First-principles data

| formula | space group | functional | result |
|---|---|---|---|
| Sb₂TlP₃ | P-6m2 | MACE-MPA-0 (machine-learned potential) | unit cell volume 174.0 Å³; number of formula units Z 1 |
| BaZn | R-3m | DFT-PBEsol | unit cell volume (hexagonal axes, 12 atoms) 447.8 Å³ |
| Hf₂Nb₂Ge₃ | R-3m | DFT-PBEsol | unit cell volume (hexagonal axes, 21 atoms) 399.4 Å³ |
| molybdenum triiodide | P6₃/mcm | r2SCAN+U | unit cell volume (Z = 2) 329.1 Å³ |
| YHfIr₂ | Immm | SG4 | unit cell volume 144.6 Å³; number of formula units Z 2; volume per atom 18.07 Å³ |
| CsKLiSb | P21/m | hybrid DFT (HSE06) | unit cell volume (Z = 2) 312.6 Å³; volume per atom 39.07 Å³ |
| W7Rh6 | R-3m | DFT (r2SCAN) | unit cell volume (hexagonal axes) 588.5 Å³; number of atoms in the cell 39 |
| germanium diselenide | Pa-3 | DFT-PBEsol | unit cell volume 290.2 Å³; number of formula units Z 4 |
| hafnium silicate | Cmmm | PET-OMAD-S+D3(BJ) (machine-learned potential) | unit cell volume 119.8 Å³; number of atoms in the cell 12 |
| LuZnNO | P4/mmm | DFT (r2SCAN) | unit cell volume 47.66 Å³; number of formula units Z 1; volume per atom 11.92 Å³ |
| CaMgS2 | R-3m | DFT (r2SCAN) | unit cell volume (hexagonal axes) 243.1 Å³; number of formula units Z 3; volume per atom 20.26 Å³ |
| Mg₃Al₄ | R-3m | DFT (r2SCAN) | unit cell volume (hexagonal axes, 21 atoms) 404.5 Å³ |
| ZnInGaO4 | P2/m | DFT (r2SCAN) | unit cell volume 336.6 Å³; number of formula units Z 4; volume per atom 12.02 Å³ |
| Ge₂ICl₇ | R3m | rev-vdW-DF2 | unit cell volume (hexagonal axes) 1095 Å³; number of formula units Z 3; volume per atom 36.51 Å³ |
| FeTiAsO₆ | P-31c | r2SCAN+U | unit cell volume (Z = 2) 180.7 Å³ |
| Sb | Im-3m | DFT-PBE | unit cell volume (2 atoms) 54.32 Å³ |
| Hf₃ZrTi₂Au₃Cu₃ | Cmm2 | r2SCAN+rVV10 | unit cell volume (Z = 2) 409.8 Å³; volume per atom 17.08 Å³ |
| Hf₃ZrN₂ | Amm2 | r2SCAN+D3(BJ) | unit cell volume 184.7 Å³; number of formula units Z 2; volume per atom 15.39 Å³ |
| MgMn₂Rh₂P₄ | P-3m1 | r2SCAN+rVV10 | unit cell volume (9 atoms) 136.1 Å³ |
| lithium gallate | P4/mmm | PBE+D3 | unit cell volume 34.35 Å³; number of atoms in the cell 4 |
| CuGa2PN4 | I-42m | DFT (r2SCAN) | unit cell volume 166.7 Å³; number of formula units Z 2 |
| Cu₄Zr₃Pd | Im-3m | PET-OMat-S (machine-learned potential) | unit cell volume (Z = 2) 262.3 Å³ |
| hcp erbium | - | DFT-PBEsol | unit cell volume (2 atoms) 58.38 Å³ |
| Ru₃Ni | Pmmm | DFT-PBEsol | unit cell volume 50.73 Å³; number of formula units Z 1; volume per atom 12.68 Å³ |
| KNaHgTe₂ | I-4m2 | hybrid DFT (HSE06) | unit cell volume 339.4 Å³; number of formula units Z 2 |
| LaTa₂Ru₃ | R3m | DFT (r2SCAN) | unit cell volume (hexagonal axes, 18 atoms) 338.6 Å³ |
| TaCr₄Al₃ | P4/mmm | MACE-MPA-0 (machine-learned potential) | unit cell volume 115.1 Å³; number of formula units Z 1 |
| LaAu | Cmcm | DFT (r2SCAN) | unit cell volume (Z = 4) 221.8 Å³; volume per atom 27.73 Å³ |
| Sr₂SnSe₄ | Fd-3m | r2SCAN+rVV10 | unit cell volume (Z = 8) 1776 Å³ |
| NiAgCu₄Al₂ | R3m | DFT (r2SCAN) | unit cell volume (hexagonal axes) 303.2 Å³; number of formula units Z 3; volume per atom 12.63 Å³ |
| PaAs | Fm-3m | DFT (r2SCAN) | unit cell volume (8 atoms) 193.3 Å³; volume per atom 24.16 Å³ |
| V₄Nb₂MoWTe₁₆ | Amm2 | r2SCAN+rVV10 | unit cell volume 1260 Å³; number of formula units Z 2 |